DFT results

formula, symmetry, method, volume of the unit cell (16 atoms) [Å³], volume per atom [Å³]
chalcopyrite FeAgSe2, I-42d, HSE06, 394.4, 24.65